{"compound": "Ag2CdSe4Sn", "space_group": "I-42m", "method": "r2SCAN+rVV10", "compression modulus [GPa]": 53}
{"compound": "HfZr2Cu", "space_group": "P4/mmm", "method": "r²SCAN", "compression modulus [GPa]": 111}
{"compound": "C3Lu2N6", "space_group": "R32", "method": "r²SCAN", "compression modulus [GPa]": 89}
{"compound": "CaAu3Ga4", "space_group": "P4/mmm", "method": "r²SCAN", "compression modulus [GPa]": 84}
{"compound": "Fe2Pt9Ga", "space_group": "P4/mmm", "method": "r²SCAN", "compression modulus [GPa]": 246}
{"compound": "HfZr4Zn5", "space_group": "P4/mmm", "method": "r²SCAN", "compression modulus [GPa]": 117}
{"compound": "TiRu3", "space_group": "Pm-3m", "method": "PET-OMat-S (machine-learned potential)", "compression modulus [GPa]": 221}
{"compound": "Cr4PrSi4Y", "space_group": "P4/mmm", "method": "r²SCAN", "compression modulus [GPa]": 98}
{"compound": "CuNiRhZr", "space_group": "Pmmm", "method": "r²SCAN", "compression modulus [GPa]": 186}
{"compound": "MgS", "space_group": "P63mc", "system": "started as P63mc", "method": "PBEsol", "compression modulus [GPa]": 58, "observed": "MgS (Fm-3m): bulk modulus 78.9 GPa"}
{"compound": "tetragonal Mo2N", "method": "rVV10", "compression modulus [GPa]": 286, "observed": "Mo2N (phase not stated): bulk modulus 301 GPa"}
{"compound": "Al4NiSi", "space_group": "P4/mmm", "method": "HSE06", "compression modulus [GPa]": 102}